[HSE06+D3] Sb4TeSe3Cl4 in P3m1, -2.4% biaxial strain in the (0001) plane, other dimensions held (remark: doubtful: the k-points may have missed a band edge, or a crossing of bands): calculated band gap = 1.63 eV
[r²SCAN] SrCaAu in Pnma: calculated band gap = 0.00 eV
[HSE] MnTcO4Br in C2/m: calculated band gap = 2.12 eV
[HSE] Cd2GeO4 in Pnma: calculated band gap = 3.06 eV; vs experiment: band gap 3.15 eV (indirect)
[rSCAN] NbMo5Pt2 in P-4m2: calculated band gap = 0.00 eV
[HSE12s] SrLaAu2P2 in P-3m1, -1.2% uniaxial strain along [11-20]: calculated band gap = 0.00 eV
[HSE] K3Ca2OsO6 in C2/m: calculated band gap = 2.98 eV
[HSE] SbBrF2 in Pca2_1: calculated band gap = 4.93 eV
[M06-2X] Sr2MgS3 in P-3m1: calculated band gap = 5.57 eV
[HSE] LuCuO3 in Pnma: calculated band gap = 1.70 eV
[HSE] Mn5In3O12 in P1: calculated band gap = 0.00 eV
[HSE] Ti2Fe3Sn in P6_3/mmc: calculated band gap = 0.00 eV
[HSE] Cs2RbTiF6 in P-1: calculated band gap = 3.30 eV
[HISS] α-rhombohedral B, +2.4% biaxial strain in the (0001) plane: calculated band gap = 2.78 eV; vs experiment: unstrained B (β-B, R-3m): band gap 1.5 eV
[HSE] NaInBr2 in Fd-3m: calculated band gap = 2.93 eV
[r²SCAN] KNbN2 in P212121: calculated band gap = 2.23 eV
[r²SCAN] AgHg2InS4 in I-42m: calculated band gap = 0.25 eV
[LDA] Ga2AlBAs4 in R3m, (11-20) slab, 7.7 Å film: calculated band gap = 0.93 eV
[r2SCAN+U] Cs2FeO4 in Pnma: calculated band gap = 2.11 eV
[HSE06 with spin-orbit coupling] CdTe in Pbca: calculated band gap = 1.41 eV; vs experiment: CdTe (F-43m): band gap 1.49 eV (300 K)
[optB88-vdW+SOC] CoPd5 in P-62m, +2.25% biaxial strain in the (10-10) plane: calculated band gap = 0.00 eV
[r2SCAN+rVV10] SmScS3 in Cmcm (remark: 4f levels left out): calculated band gap = 0.68 eV
[HSE] Bi2Si2O7 in C2/m: calculated band gap = 3.50 eV
[HSE] LaMg2Cu2 in I4/mmm: calculated band gap = 0.00 eV